DFT results

Compound	Symmetry	System	Theory	Remark	Result
P1 Sb1 Sr2 Zn1	P2<sub>1</sub>/m, No. 11	p-type conduction	r2SCAN + spin-orbit coupling	The undoped crystal's own electrons and holes change the coefficient by 10 μV/K or more up to 10¹⁸ per cm³ at 900 K, and the second set's often at heavier doping and lower temperature too. Those values hang on the gap, and on giving electrons and holes the same relaxation time. r2SCAN usually makes a gap too narrow. HSE06 gives these bands a gap of 0.97 eV	Seebeck coefficient at 900 K and a carrier concentration of 1e+18 cm⁻³ 286 μV K⁻¹; Seebeck coefficient at 900 K and a carrier concentration of 1e+19 cm⁻³ 310 μV K⁻¹; Seebeck coefficient at 900 K and a carrier concentration of 1e+20 cm⁻³ 146 μV K⁻¹
Bi2CuF11	P-1	-	r2SCAN+U	-	electric field gradient V<sub>zz</sub> at Cu -22.8 ×10²¹ V/m²; copper electric field gradient (EFG) asymmetry parameter 0.68; Cu NQCC (absolute value) 121 MHz; highest-frequency Cu NQR line 65.2 MHz
Cl8 Co2 Cs1 Pu1	R32, No. 155	-	r2SCAN+U	-	spin splitting between the valence band edges 0.52 eV; opposite-spin CBM relative to the overall CBM 1.60 eV
Mg2InGa5	Pbam	-	r²SCAN	-	5s orbital population per In atom (occupied states) 1.2; centre of gravity of the occupied In 5s states with respect to the Fermi energy -5.36 eV; 5p orbital population per In atom (occupied states) 2.1; centre of gravity of the occupied In 5p states with respect to the Fermi energy -4.08 eV; 4s orbital population per Ga atom (occupied states) 1.3; centre of gravity of the occupied Ga 4s states with respect to the Fermi energy -5.60 eV
β-Si<sub>3</sub>N<sub>4</sub>	-	P<sub>Si</sub>–Hf<sub>Si</sub> pair	HSE	shallow levels aren't counted	max. stable charge state 1 e
crystalline CrNb/Al<sub>2</sub>O<sub>3</sub>, with 2 O/nm² at the interface	-	-	r²SCAN	a learned potential made the glass	work function of the separated electrode 4.485 eV; unrelaxed W<sub>sep</sub> 3.130 J m⁻²
(100) Cu1 Pr1 Sb2 surface	P4/nmm, No. 129	Cu1 Pr1 Sb2-terminated, with Cu1 Pr1 Sb2 beneath	r²SCAN	-	outward shift δz of outer Pr atoms with respect to mid-slab -0.21 angstrom; outward shift δz of outer Cu atoms with respect to mid-slab -0.52 angstrom
Al2 P4 Sr3	C2/c, No. 15	-	r²SCAN	-	bulk modulus K 56 GPa
Ga1 Ir2 Zr2	Immm, No. 71	-	r²SCAN	-	bare conduction-electron plasma energy E<sub>p</sub> 4.38 eV; lowest bare plasma energy over all polarisations 3.34 eV; lowest plasmon excitation energy 14.07 eV; Q<sub>LSP</sub> (−ε′/ε″) at 633 nm 0.04; solar absorptance α<sub>s</sub> (opaque) 44 %; visible light transmittance of a 10 nm film 36 %
La2 N4 Y3	C2/m, No. 12	-	r²SCAN	-	2p orbital population per N atom (occupied states) 4.1; centre of gravity of the occupied N 2p states with respect to the Fermi energy -3.17 eV
Al1 Co4 S8	F-43m, No. 216	-	r²SCAN	-	interband ε<sub>2</sub> at 3 eV 7.5; interband ε<sub>2</sub> at 5 eV 6.0
Ba3 In2 P4	C2/c, No. 15	P<sub>i</sub>, at the chemical potential limit most favorable to the defect	r2SCAN+rVV10 with HSE06 band edges	-	energy of formation for net charge +5 with the electron chemical potential at the VBM 1.40 eV; energy of formation for net charge +4 with the electron chemical potential at the VBM 1.06 eV; energy of formation for net charge +3 with the electron chemical potential at the VBM 0.72 eV; energy of formation for net charge +2 with the electron chemical potential at the VBM 0.46 eV; energy of formation for net charge +1 with the electron chemical potential at the VBM 0.42 eV; energy of formation for net charge 0 with the electron chemical potential at the VBM 1.02 eV
Bi1 Sb11	Cm, No. 8	-	r2SCAN+rVV10	-	electronic density of states N(E<sub>F</sub>) with SO coupling 0.04 per eV per atom
F4 Mn1 Rb1	P2<sub>1</sub>/c, No. 14	-	r2SCAN+U	-	Pugh's ductility index (B/G) 1.92; compressional wave velocity 4.26 km/s; transverse sound velocity 2.36 km/s; average speed of sound 2.63 km/s; Debye temperature (Θ<sub>D</sub>) 315 K; minimum lattice thermal conductivity κ<sub>min</sub> 0.81 W m⁻¹ K⁻¹
NaGaUCl6	P-31c	-	HSE	-	calculated minimum direct band gap 3.01 eV
Ca2 Ga7 Ge1	P-4m2, No. 115	-	r²SCAN	-	bare conduction-electron plasma energy E<sub>p</sub> 5.59 eV; lowest bare plasma energy over all polarisations 2.13 eV; lowest plasmon excitation energy 13.50 eV; solar absorptance α<sub>s</sub> (opaque) 36 %; visible light transmittance of a 10 nm film 15 %; bandwidth of hyperbolic dispersion 0.10 eV